DFT results

We ran GGA-PBEsol on TiNi3 [Pm-3m] (on the lattice of TiIr3) and found that its magnetization M is 0.00 Bohr magnetons per atom.
When Ni<sub>5</sub>Fe<sub>2</sub>Co [Cmmm] is calculated with OFR2, the magnetization M is 1.31 Bohr magnetons per atom.
When Ti<sub>3</sub>MnSr<sub>4</sub>O<sub>12</sub> [Im-3m] is calculated with r²SCAN+U, the magnetization M is 0.00 Bohr magnetons per atom.
We ran r²SCAN on Sc<sub>6</sub>CAs<sub>2</sub> [P2<sub>1</sub>/c] and found that its magnetization M is 0.18 Bohr magnetons per atom.
We ran HSE06 on GeCl [R-3m] and found that its magnetization M is 0.00 Bohr magnetons per atom.
We ran r²SCAN+D4 on La<sub>3</sub>C<sub>2</sub> [R-3m] and found that its magnetization M is 0.00 Bohr magnetons per atom.
When BaCu2O3 [Cmmm] is calculated with r²SCAN, the magnetization M is 0.00 Bohr magnetons per atom.
We ran HSE06 on Cs<sub>3</sub>VO<sub>4</sub> (cesium orthovanadate) [Pnma] and found that its magnetization M is 0.00 Bohr magnetons per atom.
When CrBiCl<sub>6</sub> [C2] is calculated with rVV10, the magnetization M is 0.38 Bohr magnetons per atom.
We ran GGA-PBEsol on TiCoNiAl2 [Pc] (2 + 2 superlattice) and found that its magnetization M is 0.08 Bohr magnetons per atom.
We ran r²SCAN on GaAlSb2 [R3m] and found that its magnetization M is 0.00 Bohr magnetons per atom.
We ran r²SCAN on ZnNi<sub>9</sub>Hf<sub>2</sub> [P4/mmm] and found that its magnetization M is 0.11 Bohr magnetons per atom.